Ge2TeS2 (Cc, #9)
functional: N12
volume of the conventional unit cell: 711.2 Å³
number of formula units Z: 4